| compound | functional | remark | result |
|---|---|---|---|
| Pmc21 ScAlN2(010) [wurtzite (10-10)] on I-42d SiO2(001) | r²SCAN+rVV10 | - | work of separation 1.90 J/m²; shortest distance across 1.72 Å; interface dipole -3.26 eV |
| TiO2(001) (brookite structure) covered by Mo(110) | r²SCAN+rVV10 | this method failed a lab check: a work of adhesion's change between two substrates | work of separation 2.22 J/m²; work of adhesion (at most twice the metal's surface energy) 2.22 J/m²; contact angle 110 degrees |
| hexagonal CdS(10-10)/monoclinic As2Te3(100) | r²SCAN+rVV10 | - | work of separation 0.253 J/m²; shortest distance across 3.09 Å; interface dipole 0.686 eV |
| P4mm PbTiO3(100) on Fm-3m PbTe(110) | r²SCAN+rVV10 | - | work of separation 0.533 J/m²; shortest distance across 2.65 Å; interface dipole -0.113 eV |
| fcc Co(111)/bcc Cr(100) | r²SCAN+rVV10 | - | work of separation 3.30 J/m²; shortest distance across 2.42 Å; contact potential 1.40 eV |
| cubic BaF2(110)/monoclinic ScNbO4(110) | r²SCAN+rVV10 | - | work of separation 0.666 J/m²; shortest distance across 2.04 Å; interface dipole -1.79 eV |
| Im-3 IrAs3(110) on F-43m ZnTe(110) | r²SCAN+rVV10 | - | work of separation 1.02 J/m²; shortest distance across 2.55 Å; interface dipole -0.09 eV |
| hexagonal Mg(0001)/α-Ti2Se(010) | r²SCAN+rVV10 | - | work of separation 1.53 J/m²; shortest distance across 2.58 Å; contact potential 0.131 eV |
| tetragonal PtS(110)/trigonal BaMg2Sb2(10-11) | r²SCAN+rVV10 | - | work of separation 1.52 J/m²; shortest distance across 2.39 Å; interface dipole 1.68 eV |
| chalcopyrite CuAlTe2(001)/monoclinic Li3TaO4(001) | r²SCAN+rVV10 | - | work of separation 0.21 J/m²; shortest distance across 2.89 Å; interface dipole -0.16 eV |
| hexagonal BN(0001)/hexagonal MoS2(0001) | r²SCAN+rVV10 | - | work of separation 0.37 J/m²; shortest distance across 3.22 Å; interface dipole -0.21 eV |
| I4/mmm Ba3In2O6(001) on Pbam PbZrO3(001) | r²SCAN+rVV10 | - | work of separation 2.68 J/m²; shortest distance across 2.08 Å; interface dipole -1.02 eV |
| P63/mmc MgMoN2(10-12) on I4/mmm K2MgH4(001) | r²SCAN+rVV10 | - | work of separation 0.36 J/m²; shortest distance across 2.93 Å; interface dipole 1.07 eV |
| monoclinic Co2Al9(101)/fcc Cu(111), fit 2 | r²SCAN+rVV10 | - | work of separation 2.87 J/m²; shortest distance across 2.29 Å; contact potential -0.712 eV |
| Fm-3m SrCl2(111) on Fm-3m PbS(100), fit 2 | r²SCAN+rVV10 | - | work of separation 0.310 J/m²; shortest distance across 3.04 Å; interface dipole 0.0384 eV |
| Im-3m Cs(100) on P6/mmm TiB2(10-12) | r²SCAN+rVV10 | - | work of separation 1.27 J/m²; shortest distance across 3.11 Å; contact potential -3.09 eV |
| tetragonal GeO2(100)/tetragonal CaO2(001) | r²SCAN+rVV10 | - | work of separation 0.299 J/m²; shortest distance across 2.60 Å; interface dipole 0.313 eV |
| hexagonal GaS(0001)/trigonal HfS2(0001) | r²SCAN+rVV10 | - | work of separation 0.283 J/m²; shortest distance across 3.72 Å; interface dipole 0.00172 eV |
| tetragonal AgAlSe2(101)/cubic BaSnO3(110) | r²SCAN+rVV10 | - | work of separation 1.48 J/m²; shortest distance across 1.75 Å; interface dipole 0.900 eV |
| tetragonal NbO2(101)/hexagonal CdSe(11-20) | r²SCAN+rVV10 | - | work of separation 0.727 J/m²; shortest distance across 2.26 Å; interface dipole -0.469 eV |
| R-3m LiRhO2(10-14) on P42/mnm TiO2(100) | r²SCAN+rVV10 | - | work of separation 1.18 J/m²; shortest distance across 1.91 Å; interface dipole -1.32 eV |
| ZrSiO4(101) (zircon structure) covered by Mo(110) | r²SCAN+rVV10 | this method failed a lab check: a work of adhesion's change between two substrates | work of separation 1.74 J/m²; work of adhesion (at most twice the metal's surface energy) 1.74 J/m²; contact angle 119 degrees |
| monoclinic InGa3N4(010) [wurtzite (11-20)]/α-CdP2(100) | r²SCAN+rVV10 | - | work of separation 1.12 J/m²; shortest distance across 2.26 Å; interface dipole 0.403 eV |
| F-43m BeSe(110) on Ima2 Ca2Ga2O5(010) | r²SCAN+rVV10 | - | work of separation 1.71 J/m²; shortest distance across 1.50 Å; interface dipole 1.07 eV |